Computed values

According to DFT (PBEsol), scheelite-type scandium orthovanadate in I4₁/a (-0.75% biaxial strain in the (001) plane) has a lowest ω_opt(Γ) (< 0 if imaginary) of 171.5 1/cm, an average ε∞ of 6.133, a n_avg (long-wavelength limit, mean over directions) of 2.477 and a birefringence (ne − no) of -0.174. At the r2SCANh level, Ca23CuSn4O32 in Amm2 shows a computed band gap Eg of 2.2 eV. According to r2SCAN+rVV10 and r2SCAN, ordered CdTe₀.₅Se₀.₅ in R3m has an average LO phonon energy of 23 meV. At the DFT (r2SCAN) level, silver dissolved at low concentration in η2-AlCu in C2/m (remark: it replaces Al; with a chemical potential of -0.26 eV for the replaced atom) shows a solution energy relative to the elemental solute of 0.31 eV. At the DFT (r2SCAN) level, monoclinic thallium(I) perrhenate shows a conduction-band effective mass of 3.10 mₑ. At the DFT (r2SCAN) level, KVO₂(SeO₄)·3H₂O in P2₁ shows a bulk elastic modulus of 31 GPa. At the DFT (PBEsol) level, a (11-20)-oriented slab of AgNiPt₂ (about 8 Å thick, with Zn for the outermost Ag) shows a magnetization M of 0.3 μB per atom. According to DFT (r2SCAN), zinc(II) sulfide (ZnS) in P3m1 has a maximum thickness-shear-mode (TSM) coupling coefficient k² of 0.4 %, a largest thin-film piezoelectric coefficient e31,f of 0.14 C m⁻² and a highest piezoelectric harvester figure of merit of 0.27 GPa. At the DFT (r2SCAN) level, the (001) surface of ThSn2N in P4/nmm shows a surface energy σ of 0.7 J m-2. At the DFT (r2SCAN) level, Nb₇S₈ in P3m1 shows a ħω_p (intraband, unscreened) of 1.69 eV, a minimum unscreened plasma energy over polarizations of 1.50 eV, a fraction of incident sunlight absorbed by an opaque specimen of 49 %, a visible light transmittance of a 10 nm film of 25 % and a mean ε2 over 800–2500 nm (interband only, no Drude term) of 33. At the MACE-MPA-0 (machine-learned potential) level, AlNaO₆Pb₂ in R3 shows a formation energy per atom of -1.6 eV per atom. At the DFT (r2SCAN) level, Ba₂Ca₃Zn₂ in Cmmm shows a CIE 1976 lightness of 82, a CIELAB red-green coordinate a* of 0.00, a colour coordinate b* of 13 and a CIELAB chroma C* of 13.